r2SCAN + spin-orbit coupling run on LaScTeO6 in #163, electron carriers finished: absolute Seebeck coefficient S(T = 900 K) at doping level N = 1e+18 cm⁻³ = -772 μV/K, absolute Seebeck coefficient S(T = 900 K) at doping level N = 1e+19 cm⁻³ = -574 μV/K, absolute Seebeck coefficient S(T = 900 K) at doping level N = 1e+20 cm⁻³ = -378 μV/K, absolute Seebeck coefficient S(T = 900 K) at doping level N = 1e+21 cm⁻³ = -193 μV/K
r2SCAN + spin-orbit coupling run on ZnGeAsP in #160, electron carriers (remark: The undoped crystal's own electrons and holes change the coefficient by 10 μV/K or more up to 10¹⁹ per cm³ at 300 K, up to 10²⁰ at 600 K and up to 10²⁰ at 900 K, and the second set's often at heavier doping and lower temperature too. Those values hang on the overlap, and on giving electrons and holes the same relaxation time. r2SCAN can close a real gap. HSE06 gives these bands a gap of 0.04 eV) finished: absolute Seebeck coefficient S(T = 900 K) at doping level N = 1e+18 cm⁻³ = -73 μV/K, absolute Seebeck coefficient S(T = 900 K) at doping level N = 1e+19 cm⁻³ = -78 μV/K, absolute Seebeck coefficient S(T = 900 K) at doping level N = 1e+20 cm⁻³ = -114 μV/K, absolute Seebeck coefficient S(T = 900 K) at doping level N = 1e+21 cm⁻³ = -75 μV/K
r2SCAN + spin-orbit coupling run on Mg4ZnO5 in C2/m, electrons finished: absolute Seebeck coefficient S(T = 900 K) at doping level N = 1e+18 cm⁻³ = -504 μV/K, absolute Seebeck coefficient S(T = 900 K) at doping level N = 1e+19 cm⁻³ = -308 μV/K, absolute Seebeck coefficient S(T = 900 K) at doping level N = 1e+20 cm⁻³ = -132 μV/K
HSE06 + spin-orbit coupling run on CaMg2ZnF8 in #65, p-type carriers finished: absolute Seebeck coefficient S(T = 900 K) at doping level N = 1e+18 cm⁻³ = 856 μV/K, absolute Seebeck coefficient S(T = 900 K) at doping level N = 1e+19 cm⁻³ = 658 μV/K, absolute Seebeck coefficient S(T = 900 K) at doping level N = 1e+20 cm⁻³ = 459 μV/K, absolute Seebeck coefficient S(T = 900 K) at doping level N = 1e+21 cm⁻³ = 260 μV/K
r2SCAN + spin-orbit coupling run on CoAuS2 in #194, p-type carriers (remark: The undoped crystal's own electrons and holes change the coefficient by 10 μV/K or more up to 10¹⁹ per cm³ at 600 K and up to 10²⁰ at 900 K, and the second set's often at heavier doping and lower temperature too. Those values, of which some even have their sign reversed, hang on the gap, and on giving electrons and holes the same relaxation time. r2SCAN usually makes a gap too narrow. HSE06 gives these bands a gap of 1.17 eV) finished: absolute Seebeck coefficient S(T = 900 K) at doping level N = 1e+20 cm⁻³ = 227 μV/K, absolute Seebeck coefficient S(T = 900 K) at doping level N = 1e+21 cm⁻³ = 118 μV/K
HSE06 + spin-orbit coupling run on BiZnF5 in C2/c, holes finished: absolute Seebeck coefficient S(T = 900 K) at doping level N = 1e+18 cm⁻³ = 769 μV/K, absolute Seebeck coefficient S(T = 900 K) at doping level N = 1e+19 cm⁻³ = 571 μV/K, absolute Seebeck coefficient S(T = 900 K) at doping level N = 1e+20 cm⁻³ = 372 μV/K, absolute Seebeck coefficient S(T = 900 K) at doping level N = 1e+21 cm⁻³ = 172 μV/K
r2SCAN + spin-orbit coupling run on C9H7NaO7 in #2, p-type carriers finished: absolute Seebeck coefficient S(T = 900 K) at doping level N = 1e+18 cm⁻³ = 740 μV/K, absolute Seebeck coefficient S(T = 900 K) at doping level N = 1e+19 cm⁻³ = 541 μV/K, absolute Seebeck coefficient S(T = 900 K) at doping level N = 1e+20 cm⁻³ = 342 μV/K, absolute Seebeck coefficient S(T = 900 K) at doping level N = 1e+21 cm⁻³ = 137 μV/K
r2SCAN + spin-orbit coupling run on Na3Bi in #225, p-type carriers (remark: The undoped crystal's own electrons and holes change the coefficient by 10 μV/K or more up to 10¹⁹ per cm³ at 300 K, up to 10²⁰ at 600 K and up to 10²⁰ at 900 K, and the second set's often at heavier doping and lower temperature too. Those values, of which some even have their sign reversed, hang on the gap, and on giving electrons and holes the same relaxation time. r2SCAN can close a real gap. HSE06 gives these bands no gap) finished: absolute Seebeck coefficient S(T = 900 K) at doping level N = 1e+18 cm⁻³ = -79 μV/K, absolute Seebeck coefficient S(T = 900 K) at doping level N = 1e+19 cm⁻³ = -42 μV/K, absolute Seebeck coefficient S(T = 900 K) at doping level N = 1e+20 cm⁻³ = 191 μV/K, absolute Seebeck coefficient S(T = 900 K) at doping level N = 1e+21 cm⁻³ = 127 μV/K